DFT results

PBE predicts that MgRuAs2 in #160 has a volume of the conventional unit cell (hexagonal axes) of 285.0 Å³ and a number of atoms in the cell of 12.
MACE-MPA-0 (machine-learned potential) gives CoNi3Al8 in #12 a unit cell volume (Z = 2) of 364.0 Å³.
HSE06+D3 predicts that C16H12Se2 in P21 has a unit cell volume of 665.1 Å³ and a number of atoms in the cell of 60.
r2SCAN+D3(BJ) gives Si2Te2I in #2 a volume of the unit cell (10 atoms) of 356.3 Å³.
GFN1-xTB (tight binding) gives TaW7 in #65 a unit-cell volume of 272.4 Å³, a number of atoms in the cell of 16 and a volume per atom of 17.03 Å³.
r2SCAN+rVV10 gives Na2LiSb in #194 a conventional cell volume (Z = 2) of 203.2 Å³ and a volume per atom of 25.40 Å³.
LDA gives Tl3Ga3SeS2Te3 in P1 a volume of the unit cell of 319.5 Å³, a number of formula units Z of 1 and a volume per atom of 26.62 Å³.
PBE gives TcBe2 in Fd-3m a cell volume of 234.0 Å³, a number of formula units Z of 8 and a volume per atom of 9.750 Å³.
PBE gives Al2TeSe in #69 a unit cell volume of 837.1 Å³ and a number of atoms in the cell of 32.
r2SCAN gives Mg5Ga5Sn in #187 a unit cell volume of 222.6 Å³, a number of formula units Z of 1 and a volume per atom of 20.24 Å³.
PBEsol gives MnP-type nickel monosilicide a volume of the conventional unit cell (8 atoms) of 94.40 Å³ and a volume per atom of 11.80 Å³.
r2SCAN+D3(BJ)-ATM gives C6H18BGaO in #14 (remark: doubtful: the cell isn't fully relaxed) a conventional cell volume of 921.2 Å³, a number of formula units Z of 4 and a volume per atom of 8.529 Å³.
r2SCAN predicts that Pd5SnP in #123 has a unit cell volume (Z = 1) of 109.2 Å³.
SevenNet-l3i5 (machine-learned potential) predicts that strontium metaborate in #66 has a volume of the unit cell of 310.3 Å³ and a number of atoms in the cell of 28.
r2SCAN predicts that Ra3Ac4O9 in #146 has a unit cell volume (hexagonal axes, Z = 3) of 1057 Å³ and a volume per atom of 22.02 Å³.
r2SCAN predicts that In2PAs in P3m1 has a volume of the unit cell of 325.1 Å³ and a number of formula units Z of 3.
PBE0 predicts that (OF2)(PF5) in #6 has a conventional cell volume (Z = 1) of 182.2 Å³.
PET-OMAD-S (machine-learned potential) gives In2BiSb in #115 a volume of the unit cell (4 atoms) of 144.9 Å³.
r2SCAN gives K5Li2PrF10 in #62 a unit cell volume of 1099 Å³ and a number of formula units Z of 4.
r2SCAN predicts that RbHf4Ta2N9 in #65 has a unit cell volume of 423.7 Å³, a number of formula units Z of 2 and a volume per atom of 13.24 Å³.
HSEsol gives Cu3AgCl4 in #121 a unit cell volume (Z = 2) of 329.3 Å³ and a volume per atom of 20.58 Å³.
r2SCAN+D3(BJ)+SOC gives HfTaNbC3 in I4mm a conventional cell volume (12 atoms) of 137.3 Å³.
r2SCAN gives LaCo3Ga2 in #191 a unit cell volume of 94.86 Å³ and a number of formula units Z of 1.
PET-OMat-S (machine-learned potential) gives HfPtIn5 in #123 a unit cell volume (Z = 1) of 159.2 Å³ and a volume per atom of 22.74 Å³.